Computed values

CuNaTeF (P4/nmm) was studied in r2SCAN meta-GGA, where its ρ_calc equals 4.72 g/cm³, its energy above the lowest-energy combination of other phases equals 166 meV/atom, its cohesive energy equals 3.38 eV/atom and its DOS at EF equals 0.45 per eV per atom.
Gd9O3N7 (Cm) was studied in GGA-PBE, where its ρ_calc equals 8.52 g/cm³, its energy above the lowest-energy combination of other phases equals 37 meV/atom and its cohesive energy equals 6.20 eV/atom.
UPS (Pmma) was studied in r2SCAN meta-GGA, where its ρ_calc equals 8.22 g/cm³, its energy above the lowest-energy combination of other phases equals -91 meV/atom, its cohesive energy equals 5.42 eV/atom and its DOS at EF equals 0.51 per eV per atom.
Within r2SCAN meta-GGA, KFeAs2 (Cm) is found to have a ρ_calc of 4.19 g/cm³, a cohesive energy of 3.18 eV/atom and a DOS at EF of 0.215 per eV per atom.
In experiments on AlBiO3 (perovskite, R3c), the density is 8.201 g/cm³ (from unit-cell volume). AlBiO3 (I4/mcm) was studied in GGA-PBE, where its ρ_calc equals 8.560 g/cm³, its mean nearest-neighbour distance equals 2.032 Å, its unit cell dimension a equals 5.353 Å, its cell length c equals 7.690 Å and its average of the 8 shortest interatomic distances from the Bi site equals 2.571 Å.
Within r2SCAN meta-GGA, K2Cd2Si2O7 (P-31m) is found to have a ρ_calc of 4.62 g/cm³, an energy above the lowest-energy combination of other phases of -2 meV/atom and a cohesive energy of 4.84 eV/atom.
Li47N11Te7 (P1) was studied in r2SCAN meta-GGA, where its ρ_calc equals 2.75 g/cm³, its energy above the lowest-energy combination of other phases equals 27 meV/atom and its cohesive energy equals 2.88 eV/atom.
FeCoCsO4 (C2) was studied in r²SCAN+U, where its ρ_calc equals 4.06 g/cm³.
AuPH2 (P3121) was studied in r²SCAN+rVV10, where its ρ_calc equals 6.33 g/cm³ and its cohesive energy equals 3.07 eV/atom.
SnScBa (I4/mmm) was studied in GGA-PBE, where its ρ_calc equals 4.81 g/cm³, its energy above the lowest-energy combination of other phases equals 51 meV/atom, its cohesive energy equals 3.62 eV/atom and its DOS at EF equals 0.38 per eV per atom.
LuLaSe3 (Cmcm) was studied in r²SCAN+rVV10, where its ρ_calc equals 6.90 g/cm³, its energy above the lowest-energy combination of other phases equals -10 meV/atom and its cohesive energy equals 5.62 eV/atom.
Within r2SCAN meta-GGA, SnNiLi (P4/nmm) is found to have a ρ_calc of 5.70 g/cm³, an energy above the lowest-energy combination of other phases of 94 meV/atom, a cohesive energy of 3.39 eV/atom and a DOS at EF of 0.46 per eV per atom.
Within r²SCAN+rVV10, PbCsSb (Cmc21) is found to have a ρ_calc of 6.51 g/cm³ and a cohesive energy of 2.70 eV/atom.
OsTe2 (Pa-3) was studied in r2SCAN meta-GGA, where its ρ_calc equals 11.07 g/cm³, its energy above the lowest-energy combination of other phases equals 15 meV/atom, its cohesive energy equals 4.35 eV/atom and its DOS at EF equals 0.02 per eV per atom.
Within r²SCAN+rVV10, NH4AgMoS4 (I-4) is found to have a ρ_calc of 3.23 g/cm³, an energy above the lowest-energy combination of other phases of 56 meV/atom and a cohesive energy of 3.66 eV/atom.
CaCuGe (P63/mmc) (no spin) was studied in r2SCAN meta-GGA, where its ρ_calc equals 4.73 g/cm³, its cohesive energy equals 3.77 eV/atom and its DOS at EF equals 1.02 per eV per atom.
Within r2SCAN meta-GGA, Bi2O2(SeO3) (Cc) is found to have a ρ_calc of 8.19 g/cm³ and a cohesive energy of 3.80 eV/atom.
Within r²SCAN+rVV10, RaRb4As2 (Pnma) is found to have a ρ_calc of 3.93 g/cm³, an energy above the lowest-energy combination of other phases of 39 meV/atom and a cohesive energy of 2.17 eV/atom.
Within r2SCAN meta-GGA, BaRa3O4 (P-6m2) is found to have a ρ_calc of 8.07 g/cm³, an energy above the lowest-energy combination of other phases of 18 meV/atom and a cohesive energy of 4.78 eV/atom.
Pt2SrGe2 (I4/mmm) was studied in r2SCAN meta-GGA, where its ρ_calc equals 10.30 g/cm³, its cohesive energy equals 4.97 eV/atom and its DOS at EF equals 0.49 per eV per atom.
Within r²SCAN+rVV10, Na2PdC2 (Fddd) is found to have a ρ_calc of 3.30 g/cm³, an energy above the lowest-energy combination of other phases of 98 meV/atom and a cohesive energy of 4.37 eV/atom.
AlFeBaO4 (P63) was studied in r²SCAN+U, where its ρ_calc equals 4.29 g/cm³ and its energy above the lowest-energy combination of other phases equals 49 meV/atom.
Within GGA-PBEsol, Hg3BeS4 (P-43m) is found to have a ρ_calc of 6.955 g/cm³, a mean nearest-neighbour distance of 2.285 Å, a unit cell dimension a of 5.609 Å, an average distance between Hg and its 4 nearest neighbours of 2.544 Å and an average distance between Be and its 4 nearest neighbours of 2.129 Å.
Ti3ZnPb3Ge2O14 (P321) was studied in r2SCAN meta-GGA, where its ρ_calc equals 6.29 g/cm³, its energy above the lowest-energy combination of other phases equals 55 meV/atom and its cohesive energy equals 5.34 eV/atom.
When MoMnSr2O6 ((NH4)3FeF6 type, Fm-3m) is measured, the density is 5.516 g/cm³ (X-ray density). MoMnSr2O6 (R-3) was studied in r²SCAN+U, where its ρ_calc equals 5.46 g/cm³ and its energy above the lowest-energy combination of other phases equals -16 meV/atom.
Within r²SCAN+D4, TiS2C2N2Cl2 (P-1) is found to have a ρ_calc of 2.14 g/cm³ and an energy above the lowest-energy combination of other phases of 224 meV/atom.
Within r²SCAN+U, Cr8CdCa3O16 (Pm) is found to have a ρ_calc of 5.22 g/cm³ and an energy above the lowest-energy combination of other phases of 12 meV/atom.
Zn5Ba3Li (Fdd2) was studied in r2SCAN meta-GGA, where its ρ_calc equals 4.69 g/cm³, its cohesive energy equals 1.83 eV/atom and its DOS at EF equals 0.799 per eV per atom.
Within r2SCAN meta-GGA, Rb2MgSiO4 (Cmc21) is found to have a ρ_calc of 3.54 g/cm³, an energy above the lowest-energy combination of other phases of 28 meV/atom and a cohesive energy of 5.02 eV/atom.
VCsO3 (Pbcm) was studied in r²SCAN+rVV10, where its ρ_calc equals 4.13 g/cm³ and its cohesive energy equals 5.44 eV/atom.
Within r2SCAN meta-GGA, Bi2EuS4 (R-3m) is found to have a ρ_calc of 6.13 g/cm³, an energy above the lowest-energy combination of other phases of 58 meV/atom, a cohesive energy of 3.61 eV/atom and a DOS at EF of 0.25 per eV per atom.
ordered Cs0.5K0.5FeS2 (P-1) was studied in r2SCAN meta-GGA, where its ρ_calc equals 3.11 g/cm³, its energy above the lowest-energy combination of other phases equals 2 meV/atom and its cohesive energy equals 3.90 eV/atom.